La3AlO6 in Cmc21, #36 was studied in DFT-r2SCAN, where its volume equals 15.5 Å³/atom. Within DFT-r2SCAN, HfNi4Ir in F-43m, #216 is found to have a reflectivity for light of wavelength 450 nm of 57 %, a reflectivity for light of wavelength 550 nm of 59 %, a reflectivity for light of wavelength 633 nm of 60 % and a reflectivity for light of wavelength 650 nm of 61 %. KMoCl6 in Cm, #8 was studied in r²SCAN+U+rVV10, where its net magnetization equals 0.00 Bohr magnetons per atom. Within DFT-r2SCAN, Zr3RuIr2Ga3 in P-62m, #189 is found to have an interband ε2 at 3 eV of 25 and an interband ε2 at 5 eV of 15.